First-principles data

Compound; Symmetry; Functional; Result
VZr3F15; R-3c, #167; r2SCAN+U; "quadrupole coupling size (V) 10.3 MHz; highest NQR line (V) 2.21 MHz"
FeEuKH6; F-43m, #216; DFT-r2SCAN; "quadrupole coupling size (H) 0.058 MHz; highest NQR line (H) 0.046 MHz"